DFT results

r2SCAN+rVV10 predicts that hexagonal SrIn2P2 (space group P6_3/mmc) has a maximum acousto-optic figure of merit M2 for longitudinal waves of 28.49 10⁻¹⁵ s³/kg, a largest Brillouin scattering figure of merit n⁷p²/ρv of 711 10⁻⁹ m² s/kg, a pressure coefficient of the mean refractive index of -12.43 10⁻³ per GPa and a maximum stress-optic constant C of 28.19 per TPa.